DFT results

With r2SCAN meta-GGA, we obtain for GeV₄C₄Sn (P3m1) a unit-cell volume of 134.9 Å³ and a number of formula units Z of 1.
With r2SCAN meta-GGA, we obtain for SrCaSi (F4̄3m) a cell volume (Z = 4) of 405.4 Å³.